Calculated properties

rhombohedral IrCu3Al3 (R3m, rhombohedral) / PET-MAD-S 1.6 (machine-learned potential) / conventional cell volume (hexagonal axes): 286.4 Å³ / number of atoms in the cell: 21
SiSe2 (C2221) / PBEsol / conventional cell volume (Z = 8): 669.7 Å³
hexagonal SnSiC2 (P63mc, hexagonal) / PBEsol / unit cell volume (8 atoms): 104.3 Å³ / volume per atom: 13.04 Å³
hexagonal InBi (P-6m2, hexagonal) / MACE-MPA-0 (machine-learned potential) / unit cell volume (Z = 1): 60.93 Å³
monoclinic CaMn3Al9 (C2/m, monoclinic) / r²SCAN / unit cell volume (Z = 2): 416.8 Å³
Hg3ZnSeTe3 (R3m) / PBE / volume of the conventional unit cell (hexagonal axes, 24 atoms): 801.5 Å³
Nb4N4SO3 (P1) / r²SCAN+D3(BJ)-ATM / unit-cell volume (12 atoms): 139.5 Å³
trigonal In4NP2As (P3m1, trigonal) / PET-MAD-S 1.6 (machine-learned potential) / unit cell volume: 188.7 Å³ / number of atoms in the cell: 8
triclinic Sr2La2Lu4O11 (P1, triclinic) / r²SCAN+rVV10 / conventional cell volume: 293.9 Å³ / number of atoms in the cell: 19
monoclinic MgCdSnSeS2 (Cm, monoclinic) / PBEsol / cell volume (Z = 4): 510.8 Å³
rhombohedral BaCuInSn (R3m, rhombohedral) / AM05 / volume of the unit cell (hexagonal axes, 12 atoms): 335.8 Å³
monoclinic TiRhAg (C2/c, monoclinic) / PBEsol / unit cell volume (12 atoms): 181.9 Å³ / volume per atom: 15.16 Å³
tetragonal HfIr (P4/mmm, tetragonal) / r²SCAN / conventional cell volume: 34.39 Å³ / number of formula units Z: 1
monoclinic ScMoO4 (P2/c, monoclinic) / r²SCAN / unit-cell volume: 134.9 Å³ / number of atoms in the cell: 12
Hf5B2 (P-6m2) / r²SCAN / volume of the conventional unit cell: 1304 Å³ / number of atoms in the cell: 77 / volume per atom: 16.93 Å³
SrAl2ZrO6 (P4/mmm) / MACE-MPA-0 (machine-learned potential) / unit-cell volume (Z = 1): 103.2 Å³
NiCd2Zn3O6 (R3) / HSE06 / conventional cell volume (hexagonal axes): 476.3 Å³ / number of formula units Z: 3
Al3Ga2NP4 (Imm2) / GFN1-xTB (tight binding) / cell volume: 396.4 Å³ / number of formula units Z: 2 / volume per atom: 19.82 Å³
Mn5Ir (Amm2) / SevenNet-0 (machine-learned potential) (remark: doubtful: it relaxed to a cell whose proportions differ from the given one's by over 8%) / cell volume V: 139.5 Å³ / number of formula units Z: 2
NbTcO6 (P-421m) / r²SCAN+rVV10 / conventional cell volume: 191.4 Å³ / number of formula units Z: 2
trigonal NaCaScF6 (P3, trigonal) / r²SCAN / cell volume: 100.4 Å³ / number of atoms in the cell: 9
Ga3Al2P5 (I-4m2) / PET-OMAD-S (machine-learned potential) / unit-cell volume (20 atoms): 405.1 Å³
cubic MgLaGa4 (F-43m, cubic) / r²SCAN / conventional cell volume: 492.9 Å³ / number of formula units Z: 4
beta-PbO2 (P42/mnm, tetragonal) / vdW-DF3-opt2 / unit cell volume (6 atoms): 86.56 Å³